Computed values

VMnRh6 in P4/mmm, tetragonal by r2SCAN meta-GGA -> plasma frequency 4.43 eV, √⟨v_F²⟩ 3.45 ×10⁵ m/s, figure of merit ρ0λ 9.85 ×10⁻¹⁶ Ω m², smallest principal plasma frequency 3.47 eV, maximum Drude plasma frequency 4.84 eV, resistivity–mean free path product along the best axis 8.32 ×10⁻¹⁶ Ω m²
CaY3Ir in P21/m, monoclinic by r2SCAN meta-GGA -> plasma frequency 1.89 eV, √⟨v_F²⟩ 2.23 ×10⁵ m/s, figure of merit ρ0λ 34.2 ×10⁻¹⁶ Ω m², smallest principal plasma frequency 1.52 eV, maximum Drude plasma frequency 2.17 eV, resistivity–mean free path product along the best axis 26.6 ×10⁻¹⁶ Ω m²
Zr3Rh2PtZn3 in P-62m, hexagonal by r2SCAN meta-GGA -> plasma frequency 3.46 eV, √⟨v_F²⟩ 3.31 ×10⁵ m/s, figure of merit ρ0λ 15.1 ×10⁻¹⁶ Ω m², smallest principal plasma frequency 2.84 eV, maximum Drude plasma frequency 4.46 eV, resistivity–mean free path product along the best axis 9.55 ×10⁻¹⁶ Ω m²
Sc2Zr4Sn3C3 in C2/c by r2SCAN meta-GGA -> plasma frequency 3.94 eV, √⟨v_F²⟩ 5.76 ×10⁵ m/s, figure of merit ρ0λ 19.8 ×10⁻¹⁶ Ω m², smallest principal plasma frequency 2.67 eV, maximum Drude plasma frequency 4.45 eV, resistivity–mean free path product along the best axis 16.5 ×10⁻¹⁶ Ω m²
YPdZn in Pnma, orthorhombic by r2SCAN meta-GGA -> plasma frequency 3.98 eV, √⟨v_F²⟩ 5.02 ×10⁵ m/s, figure of merit ρ0λ 16.7 ×10⁻¹⁶ Ω m², smallest principal plasma frequency 2.51 eV, maximum Drude plasma frequency 4.99 eV, resistivity–mean free path product along the best axis 10.3 ×10⁻¹⁶ Ω m²
TmMgSn in I4/mmm, tetragonal by r2SCAN meta-GGA -> plasma frequency 3.11 eV, √⟨v_F²⟩ 5.51 ×10⁵ m/s, figure of merit ρ0λ 29.2 ×10⁻¹⁶ Ω m², smallest principal plasma frequency 2.18 eV, maximum Drude plasma frequency 3.49 eV, resistivity–mean free path product along the best axis 23.6 ×10⁻¹⁶ Ω m²
Sc3Rh2Ga9 in Immm by r2SCAN meta-GGA -> plasma frequency 3.07 eV, √⟨v_F²⟩ 4.25 ×10⁵ m/s, figure of merit ρ0λ 24.9 ×10⁻¹⁶ Ω m², smallest principal plasma frequency 2.72 eV, maximum Drude plasma frequency 3.48 eV, resistivity–mean free path product along the best axis 22.5 ×10⁻¹⁶ Ω m²
Zr6RuO in P-1, triclinic by r2SCAN meta-GGA -> plasma frequency 2.42 eV, √⟨v_F²⟩ 3.07 ×10⁵ m/s, figure of merit ρ0λ 27.6 ×10⁻¹⁶ Ω m², smallest principal plasma frequency 2.04 eV, maximum Drude plasma frequency 2.81 eV, resistivity–mean free path product along the best axis 20.9 ×10⁻¹⁶ Ω m²
SrPd4Zn2Al in R-3m by r2SCAN meta-GGA -> plasma frequency 5.47 eV, √⟨v_F²⟩ 6.57 ×10⁵ m/s, figure of merit ρ0λ 12.1 ×10⁻¹⁶ Ω m², smallest principal plasma frequency 3.96 eV, maximum Drude plasma frequency 6.09 eV, resistivity–mean free path product along the best axis 9.50 ×10⁻¹⁶ Ω m²
La6SiSb2Se3 in C2/m, monoclinic by r2SCAN+rVV10 -> plasma frequency 3.28 eV, √⟨v_F²⟩ 6.08 ×10⁵ m/s, figure of merit ρ0λ 28.6 ×10⁻¹⁶ Ω m², smallest principal plasma frequency 3.19 eV, maximum Drude plasma frequency 3.33 eV, resistivity–mean free path product along the best axis 27.2 ×10⁻¹⁶ Ω m²
SrMgCu2Ga2 in P-3m1, trigonal by r2SCAN meta-GGA -> plasma frequency 5.38 eV, √⟨v_F²⟩ 7.90 ×10⁵ m/s, figure of merit ρ0λ 14.3 ×10⁻¹⁶ Ω m², smallest principal plasma frequency 1.73 eV, maximum Drude plasma frequency 6.47 eV, resistivity–mean free path product along the best axis 10.1 ×10⁻¹⁶ Ω m²
SrMgCu in Immm, orthorhombic by r2SCAN meta-GGA -> plasma frequency 3.96 eV, √⟨v_F²⟩ 5.36 ×10⁵ m/s, figure of merit ρ0λ 18.5 ×10⁻¹⁶ Ω m², smallest principal plasma frequency 3.16 eV, maximum Drude plasma frequency 4.95 eV, resistivity–mean free path product along the best axis 12.7 ×10⁻¹⁶ Ω m²